Simulation summary

formula & space group & case & functional & remark & result \\
\hline
Mg$_2$AsN$_3$ & No. 36 & As-site Mo, assuming phase equilibrium with the bulk decomposition products & r²SCAN with HSE06 band edges & - & E$_{form}$ (E$_F$ at midgap) 1.07 eV \\
Hg$_2$CdTe$_3$ & No. 9 & - & r²SCAN+rVV10 & without LO-TO splitting & highest-frequency Γ mode without LO–TO splitting 152 cm-1 \\